Computed values

| compound | symmetry | functional | calculated band-gap energy [eV] |
|---|---|---|---|
| Li<sub>5</sub>TlO<sub>4</sub> | Pmmn | HSE | 3.1 |